First-principles data

With B3LYP, we obtain for ZnBaOS (space group Cmcm) a ΔE_f of -2.0 eV per atom.